Calculated properties

[r²SCAN+rVV10] glassy Al22.2Y13.2Sr5.8O58.8 (remark: a learned potential made the glass): average Z*(Al) = 2.62 e, average Z*(O) = -2.02 e, average Z*(Sr) = 2.48 e, average Z*(Y) = 3.55 e